1. Rb6OSI2 (Fm-3m, no. 225): hybrid DFT (HSE06) calculated band-gap energy 1.96 eV
2. Sc6SbSe5 (C2/m, no. 12): DFT (r2SCAN) C44 65.4 GPa, C55 65.6 GPa, C66 46.1 GPa, C15 -26.5 GPa, C25 26.4 GPa, C35 0.1 GPa
3. Li2Co3O6 (Cc, no. 9): r²SCAN+U spacing between the uppermost valence band and the next one of like spin 0.00 eV
4. GeNTe (C2/m, no. 12): r²SCAN+rVV10 atomic volume 27.1 Å³ per atom
5. ZrAg2Zn (F-43m, no. 216): DFT (r2SCAN) wavelength of the dip in R(λ) 400 nm, reflectance at the dip 29 %
6. bismuth sulphide(100) surface (C2/m, no. 12), top layer S, then S and Bi, from the bulk band edges: r²SCAN+rVV10 surface electron affinity (EA) 5.05 eV
7. BiHgN (P-1, no. 2): r²SCAN+rVV10 Bader volume averaged over Bi sites 35.7 Å³, Bader volume averaged over Hg sites 31.0 Å³, Bader volume averaged over N sites 18.2 Å³
8. Ba6RhAg2Au (P21/c): DFT (r2SCAN) ΔHf -0.33 eV per atom
9. BaYInO4 (P2_1/c, no. 14): DFT (r2SCAN) C11 202 GPa, C12 83.9 GPa, C13 99.2 GPa, C22 224 GPa, C23 77.1 GPa, C33 187 GPa
10. Ga2Al2As2O9 (Pbam), at 300 K: DFT (r2SCAN) lattice thermal conductivity κl in the c direction 8.8 W/mK
11. Sr4Nb2O9 (P6_3/m, no. 176), Sr vacancy (V_{Sr}), site 4f at 1/3 2/3 0.14, in the growth that favours it most: r²SCAN with HSE06 band edges (remark: further charges may be stable) energy of formation for net charge +2 with the electron chemical potential at the VBM 1.95 eV, energy of formation for net charge 0 with the electron chemical potential at the VBM 3.42 eV, energy of formation for net charge -1 with the electron chemical potential at the VBM 4.58 eV, energy of formation for net charge -2 with the electron chemical potential at the VBM 6.34 eV
12. β-PtI2 (P21/c): hybrid DFT (HSE06) calculated band-gap energy 1.99 eV
13. wurtzite aluminium nitride, vacancy–Zn defect pair (V_{Al}–Zn_{Al}): PBE0 (remark: Zn_Al–v_Al can rearrange into a lower defect) (−/0) level relative to the valence band maximum 1.93 eV, (2−/−) level relative to the valence band maximum 2.67 eV, (3−/2−) level relative to the valence band maximum 3.33 eV
14. ZrTaN (P4/nmm, no. 129): DFT (r2SCAN) highest phonon energy ħω_max 72 meV
15. RbBiCoCl6 (C2, no. 5): r²SCAN+U+rVV10 hull distance 40 meV atom⁻¹, density 3.40 g/cm³, formation enthalpy with spin-orbit coupling -1.311 eV per atom
16. Sc8IrGa2 (C2/m, no. 12): DFT (r2SCAN) average Sc Bader charge 1.19 e, average Ir Bader charge -3.98 e, average Ga Bader charge -2.78 e
17. iron disilicide (Cmce, no. 64), at 300 K: DFT (r2SCAN) phonon thermal conductivity (κph) 27 W/mK, lattice thermal conductivity κl in the absence of isotopic disorder 28 W/mK, κL at 100 nm grain size 16 W/mK, thermal diffusivity of the lattice 9.9 mm²/s, ρc_v 2.72 MJ/(m³ K), heat-capacity-weighted anharmonic linewidth (% of frequency) 0.32 [expt.: thermal conductivity 12 W/(m K) (thermoelectric material)]
18. BaYMgNbO6 (P1, no. 1): DFT (r2SCAN) (remark: signs depend on the cell's orientation) Pockels coefficient r33 -3.62 pm/V, Pockels coefficient r21 2.57 pm/V, Pockels coefficient r62 2.34 pm/V, Pockels coefficient r22 2.00 pm/V, Pockels coefficient r43 -1.71 pm/V, Pockels coefficient r51 1.50 pm/V
19. WPt2Al (P4/mmm, no. 123): DFT-PBEsol θD from elastic constants 329.6 K
20. HgBiSb (P2_1/m, no. 11): r²SCAN+rVV10 colour parameter L* 80, CIELAB red-green coordinate a* -3, color parameter b* -2, CIELAB chroma C* 4
21. W3Mn (Cmmm, no. 65): DFT-PBEsol atomic volume 14.6 Å³ per atom
22. Ga (010)/BN (0001) (layered boron nitride structure) interface: r²SCAN+rVV10 (remark: this method failed its lab check) W_sep 0.31 J/m2, metal–substrate work of adhesion Wa (not exceeding 2σ_metal) 0.31 J/m2, Young contact angle θY 140 degrees [expt.: Ga on BN (cubic): work of adhesion 0.225 J/m² (1373 K, liquid metal, wetting angle)]
23. Ta2RhC (R-3m): mBEEF DOS within ~0.4 eV of EF 0.532 states/eV per atom
24. PtNi6Cu (P4/mmm, no. 123): DFT-PBEsol magnetization M 0.43 μB per atom